DFT results

Au(111)/ZnCr₂O₄(111) interface, lattice match 3 by r2SCAN+rVV10 with HSE06 band edges (remark: this method failed a lab check: a barrier's change between two metals on one substrate) → electron Schottky barrier 2.64 eV, hole Schottky barrier 1.61 eV
Pm-3m LuPd(110) on P21/c As2Se3(010) by r2SCAN+rVV10 with HSE06 band edges (remark: this method failed a lab check: a barrier's change between two metals on one substrate) → electron Schottky barrier 1.07 eV, hole Schottky barrier 0.90 eV
BeTe(001) with a Zn overlayer by r2SCAN with HSE06 band edges (remark: this method failed a lab check: a barrier's change between two contacts on one III–V crystal; this method failed a lab check: a barrier's change between two nitrides or other such compounds on Si or Ge) → electron Schottky barrier 1.60 eV, hole Schottky barrier 0.812 eV
Cr₂AlC(0001)/CeO₂(111) interface by r2SCAN+rVV10 with HSE06 band edges (remark: this method failed a lab check: a barrier's change between two metals on one substrate) → electron Schottky barrier 0.74 eV, hole Schottky barrier 2.73 eV
Al(111)/BiGaO₃(100) interface, lattice match 3 by r2SCAN+rVV10 with HSE06 band edges (remark: this method failed a lab check: a barrier's change between two metals on one substrate) → electron Schottky barrier 0.0801 eV, hole Schottky barrier 2.86 eV
AlGaAs₂(001) with a PdSb₂ overlayer by r2SCAN with HSE06 band edges (remark: this method failed its lab check) → electron Schottky barrier 1.14 eV
Si(110) with a PdSi overlayer, with As segregated at the interface by r2SCAN with HSE06 band edges (remark: this method failed its lab check) → electron Schottky barrier 0.48 eV, hole Schottky barrier 0.64 eV
Fm-3m HfN(100) on F-43m ZnSe(110) by r2SCAN+rVV10 with HSE06 band edges (remark: this method failed a lab check: a barrier's change between two metals on one substrate) → electron Schottky barrier 0.69 eV, hole Schottky barrier 1.65 eV